{"formula": "ScZrRuCo", "sg": "F-43m, #216", "xc": "r²SCAN", "remark": "doubtful: a missing or small moment may come from starting with too little spin, or none", "formation energy from the elements [eV/atom]": -0.49}
{"formula": "Ba2Y2S5", "sg": "P2/m", "xc": "r²SCAN", "formation energy from the elements [eV/atom]": -2.40}
{"formula": "VZnHgGa", "sg": "I4/mmm, #139", "xc": "PET-OMat-S (machine-learned potential)", "formation energy from the elements [eV/atom]": 0.10}
{"formula": "MgIrPdGa", "sg": "F-43m", "xc": "r²SCAN", "formation energy from the elements [eV/atom]": -0.60}
{"formula": "Mg7Cu", "sg": "P-6m2", "xc": "r²SCAN", "formation energy from the elements [eV/atom]": 0.04}
{"formula": "Sc4PdNi3", "sg": "R-3m, #166", "xc": "r²SCAN+rVV10", "remark": "doubtful: it includes the strain energy of another functional's geometry", "formation energy from the elements [eV/atom]": -0.58}
{"formula": "ordered Ba1.5Ca0.5SiO4", "sg": "P-3m1, #164", "xc": "r²SCAN", "formation energy from the elements [eV/atom]": -3.29}
{"formula": "MgHfCo4", "sg": "F-43m", "xc": "r²SCAN", "formation energy from the elements [eV/atom]": -0.16}
{"formula": "TiWC2", "sg": "P63/mmc, #194", "xc": "r²SCAN", "formation energy from the elements [eV/atom]": -0.61}
{"formula": "ordered CaAl0.5Ga0.5TaO5", "sg": "C2, #5", "xc": "LDA", "remark": "doubtful: it includes the strain energy of another functional's geometry", "formation energy from the elements [eV/atom]": -3.17}
{"formula": "InAl4N2P3", "sg": "R3m", "xc": "r²SCAN", "formation energy from the elements [eV/atom]": -0.62}
{"formula": "Na2AsS2", "sg": "C2/m", "xc": "r²SCAN", "formation energy from the elements [eV/atom]": -0.87}
{"formula": "Pd8AgBi2", "sg": "C2/m, #12", "xc": "r²SCAN", "formation energy from the elements [eV/atom]": -0.16}
{"formula": "Li3CoO4", "sg": "Cmmm, #65", "xc": "LAK", "remark": "not the ground state; doubtful: it includes the strain energy of another functional's geometry", "formation energy from the elements [eV/atom]": -1.73}
{"formula": "AuAlSnTe4", "sg": "C2, #5", "xc": "HSE06+D3", "formation energy from the elements [eV/atom]": -0.20}
{"formula": "Nowotny–Juza lithium zinc phosphide", "xc": "r²SCAN", "formation energy from the elements [eV/atom]": -0.66}
{"formula": "Hf5NbFe4", "sg": "P4/mmm, #123", "xc": "TM", "remark": "doubtful: it includes the strain energy of another functional's geometry", "formation energy from the elements [eV/atom]": -0.24}
{"formula": "Ga7N2P5", "sg": "R3m, #160", "xc": "r²SCAN+D4", "formation energy from the elements [eV/atom]": -0.37}
{"formula": "La2PdSi3", "sg": "Pmm2, #25", "xc": "GGA-PBEsol", "formation energy from the elements [eV/atom]": -0.92}
{"formula": "ordered Ti2PtSi1.5Ge0.5", "sg": "Amm2, #38", "xc": "WC", "remark": "doubtful: it includes the strain energy of another functional's geometry", "formation energy from the elements [eV/atom]": -0.87}
{"formula": "Pd3InAs3", "sg": "Pmn21, #31", "xc": "r²SCAN+rVV10", "formation energy from the elements [eV/atom]": -0.40}
{"formula": "Hf3Ga2Sb", "sg": "Pbcm, #57", "xc": "r²SCAN", "formation energy from the elements [eV/atom]": -0.62}
{"formula": "C14H10ClNO2", "sg": "Cc, #9", "xc": "r²SCAN+rVV10", "formation energy from the elements [eV/atom]": -0.15}
{"formula": "CoNi2Zn3", "sg": "P4/mmm", "xc": "PET-OMat-S (machine-learned potential)", "formation energy from the elements [eV/atom]": -0.16}
{"formula": "YPu4O10", "sg": "I4/m", "xc": "r²SCAN+U", "formation energy from the elements [eV/atom]": -3.57}
{"formula": "Sc2HfGaC", "sg": "P4/mmm, #123", "xc": "HSE", "formation energy from the elements [eV/atom]": -0.74}
{"formula": "TaI4 (tantalum(IV) iodide)", "sg": "C2/m, #12", "xc": "r²SCAN+rVV10", "formation energy from the elements [eV/atom]": -0.52}
{"formula": "HfTi2VN4", "sg": "P3m1, #156", "xc": "MACE-MPA-0 (machine-learned potential)", "formation energy from the elements [eV/atom]": -1.52}
{"formula": "AgZnNbO4", "sg": "C2, #5", "case": "atomic ordering with C2 symmetry", "xc": "GGA-PBEsol", "formation energy from the elements [eV/atom]": -1.69}
{"formula": "Cu3Au-type HfRh3", "xc": "r²SCAN", "formation energy from the elements [eV/atom]": -0.78}
{"formula": "Mg8CuAg7Sb8", "sg": "F-43m, #216", "xc": "r²SCAN+rVV10", "formation energy from the elements [eV/atom]": -0.26}
{"formula": "TiAu3Al", "sg": "Pm-3m, #221", "xc": "r²SCAN", "formation energy from the elements [eV/atom]": -0.38}